DFT results

[r²SCAN] monoclinic Au3P11 in Cm: average vibrational frequency of the gold atoms = 62 cm-1, average vibrational frequency of the phosphorus atoms = 309 cm-1
[r²SCAN] monoclinic Na2BeGeO4 in P21/c: average vibrational frequency of the sodium atoms = 200 cm-1, average vibrational frequency of the beryllium atoms = 664 cm-1, average vibrational frequency of the germanium atoms = 305 cm-1, average vibrational frequency of the oxygen atoms = 470 cm-1
[r²SCAN] hexagonal Pr3UO6Cl3 in P63/m: average vibrational frequency of the praseodymium atoms = 121 cm-1, average vibrational frequency of the uranium atoms = 158 cm-1, average vibrational frequency of the oxygen atoms = 396 cm-1, average vibrational frequency of the chlorine atoms = 165 cm-1
[r²SCAN] tetragonal RbGa3 in I-4m2: average vibrational frequency of the rubidium atoms = 75 cm-1, average vibrational frequency of the gallium atoms = 139 cm-1
[r²SCAN] rhombohedral Hf2ZrN2 in R-3m: average vibrational frequency of the hafnium atoms = 137 cm-1, average vibrational frequency of the zirconium atoms = 207 cm-1, average vibrational frequency of the nitrogen atoms = 475 cm-1
[r2SCAN+rVV10] tetragonal MgHgSn2As4 in I-4: average vibrational frequency of the magnesium atoms = 244 cm-1, average vibrational frequency of the mercury atoms = 61 cm-1, average vibrational frequency of the tin atoms = 133 cm-1, average vibrational frequency of the arsenic atoms = 164 cm-1
[r²SCAN] rhombohedral HfNb3O6 in R-3: average vibrational frequency of the hafnium atoms = 163 cm-1, average vibrational frequency of the niobium atoms = 251 cm-1, average vibrational frequency of the oxygen atoms = 446 cm-1
[r²SCAN] rhombohedral SrLa2ZrO6 in R3: average vibrational frequency of the strontium atoms = 155 cm-1, average vibrational frequency of the lanthanum atoms = 131 cm-1, average vibrational frequency of the zirconium atoms = 224 cm-1, average vibrational frequency of the oxygen atoms = 360 cm-1